DFT results

* TbMgNi in Cmcm: DFT-r2SCAN rms displacement at 298 K (Ni, a) 0.106 Å, rms displacement at 298 K (Ni, b) 0.113 Å, rms displacement at 298 K (Ni, c) 0.098 Å
* Y₂Ag₂Se₃S in Cm: DFT-r2SCAN rms displacement at 298 K (Se, a) 0.107 Å, rms displacement at 298 K (Se, b) 0.096 Å, rms displacement at 298 K (Se, c) 0.101 Å, rms displacement at 298 K (S, a) 0.088 Å, rms displacement at 298 K (S, b) 0.115 Å, rms displacement at 298 K (S, c) 0.102 Å